Computed values

At the optB86b-vdW level, SnP₆S in Cm shows a magnetic moment of 0.00 μB/formula unit.
At the r2SCAN+U level, Rb3Mn2Cl4F3 in Imm2 shows a magnetic moment per formula unit of 0.00 μB.